First-principles data

With HSE06, we obtain for germanium-site arsenic (AsGe) in layered monoclinic germanium diselenide (site multiplicity 4, Wyckoff letter e, coordinates 0.16 0.5 0.3) an emission FWHM at room temperature for electron capture in charge state +1 of 0.43 eV.

Calculations on phosphorus-site selenium (SeP) in gamma-manganese tetraphosphide (4a site at (0.2, 0.25, 0.44)) with r2SCAN with HSE06 band edges (remark: further charges may be stable) yield a free-to-bound emission linewidth at room temperature (hole capture in charge state 0) of 0.30 eV.

Calculations on a manganese interstitial (Mn<sub>i</sub>) in zinc(II) oxide with r2SCAN with HSE06 band edges (remark: further charges may be stable) yield an emission FWHM at room temperature for electron capture in charge state +3 of 0.64 eV.

With r2SCAN with HSE06 band edges, we obtain for C on O's site in Ca2B6O11 [P21/c] (site 4e at 0.11 0.64 0.03) (remark: further charges may be stable) an emission FWHM at room temperature for electron capture in charge state 0 of 0.85 eV.

Calculations on a vacancy on the selenium sublattice (VSe) in Al2 Ge1 Se1 [I-42d, tetragonal] with r2SCAN with HSE06 band edges (remark: further charges may be stable) yield an emission FWHM at room temperature for electron capture in charge state +2 of 0.32 eV.

Calculations on an arsenic-on-gallium antisite (AsGa) in Al1 As8 Ga7 [F-43m, cubic] (4a site at (0, 0, 0)) with HSE06 (remark: further charges may be stable) yield a free-to-bound emission linewidth at room temperature (hole capture in charge state 0) of 0.21 eV.

Calculations on dysprosium-site zirconium (ZrDy) in Dy1 Na1 Se2 [R-3m, rhombohedral] with r2SCAN+rVV10 with HSE06 band edges (remark: further charges may be stable) yield a free-to-bound emission linewidth at room temperature (hole capture in charge state 0) of 0.33 eV.

With r2SCAN with HSE06 band edges, we obtain for the nitrogen self-interstitial (N<sub>i</sub>) in N2 O3 Zr3 [Cmcm, orthorhombic] (remark: further charges may be stable) an emission FWHM at room temperature for electron capture in charge state 0 of 0.67 eV.

Calculations on a carbon interstitial (C<sub>i</sub>) in o-hafnium dioxide [Pca2<sub>1</sub>, orthorhombic] with r2SCAN with HSE06 band edges yield a free-to-bound emission linewidth at room temperature (hole capture in charge state +1) of 0.86 eV.

With r2SCAN with HSE06 band edges, we obtain for sulfur-site nitrogen (NS) in Ag2 Ge1 Mg1 S4 [I-4, tetragonal] an emission FWHM at room temperature for electron capture in charge state 0 of 0.27 eV.

With r2SCAN with HSE06 band edges, we obtain for hafnium-site iron (FeHf) in Ba2 Hf1 O6 Ti1 [P4mm, tetragonal] an emission FWHM at room temperature for electron capture in charge state 0 of 0.77 eV.

Calculations on a vacancy on the magnesium sublattice (VMg) in calcium ferrite-type magnesium aluminum oxide with r2SCAN with HSE06 band edges (remark: further charges may be stable) yield an emission FWHM at room temperature for electron capture in charge state -1 of 0.86 eV.